First-principles data

* WTiRh3Al7 (P312, trigonal): GGA-PBE unit cell volume 181.7 Å³, number of formula units Z 1
* In2GaAsSb2 (P3m1, trigonal): PBE+D3(BJ) unit-cell volume (6 atoms) 183.4 Å³
* Al3AsSb2 (P3m1, trigonal): PET-OMat-S (machine-learned potential) volume of the conventional unit cell (Z = 1) 167.6 Å³
* MgSnO2 (P4mm, tetragonal): LDA conventional cell volume 67.17 Å³, number of atoms in the cell 4